[r2SCAN with HSE06 band edges] dimagnesium silicate in Cmc2₁, point defect Mg_{Si} (remark: further charges may be stable): unpaired electron number in the q = -1 state = 1, unpaired electron number in the q = -2 state = 0.00
[r2SCAN with HSE06 band edges] rutile SnO2 in P42/mnm, interstitial Cu: unpaired electron number in the q = +2 state = 1, unpaired electron number in the q = +1 state = 0.00